PtBa2Ge (R3m, #160) was studied in r²SCAN+rVV10, where its unit-cell volume (hexagonal axes, 12 atoms) equals 458.0 Å³.
TaTlKCl6 (P-31c, #163) was studied in r²SCAN+rVV10, where its unit cell volume equals 544.0 Å³ and its number of atoms in the cell equals 18.
Within MACE-MPA-0 (machine-learned potential), AuYGe (P6_3mc, #186) is found to have a volume of the conventional unit cell (6 atoms) of 127.6 Å³ and a volume per atom of 21.27 Å³.
CuAg3Co3Rh (P-4m2, #115) was studied in DFT-PBEsol, where its cell volume equals 106.6 Å³ and its number of formula units Z equals 1.
V8O (P42/mnm) was studied in DFT (r2SCAN), where its unit-cell volume (18 atoms) equals 223.0 Å³.
NiMgF4 (I4_1md, #109) was studied in r²SCAN+U, where its volume of the unit cell equals 264.0 Å³ and its number of formula units Z equals 4.
aluminate sodalite Al6Cd4O12S was studied in SevenNet-l3i5+D3(BJ) (machine-learned potential), where its unit-cell volume equals 702.1 Å³, its number of formula units Z equals 2 and its volume per atom equals 15.26 Å³.
Within hybrid DFT (HSE06), In2SrO4 (Fd-3m, #227) is found to have a unit cell volume (56 atoms) of 844.5 Å³.
Zn5Cd2Te7 (R3m, #160) was studied in DFT-PBEsol, where its unit cell volume (hexagonal axes) equals 1246 Å³, its number of atoms in the cell equals 42 and its volume per atom equals 29.67 Å³.
CuCsBr3 (I4/mmm, #139) was studied in DFT-PBEsol, where its cell volume (Z = 4) equals 583.0 Å³.
Mn2CdCuO6 (C2/m, #12) was studied in r²SCAN+U, where its unit-cell volume (Z = 2) equals 238.8 Å³.
Within optPBE-vdW, Sn3Ge3S2Te4 (Cm, #8) is found to have a conventional cell volume (Z = 2) of 705.9 Å³.